Y3AuAl3 (space group C2/m)
functional: DFT-r2SCAN
DOS at the Fermi level: 0.62 per eV per atom

Mn4V3Nb (space group Pmmm)
functional: DFT-r2SCAN
DOS at the Fermi level: 0.59 per eV per atom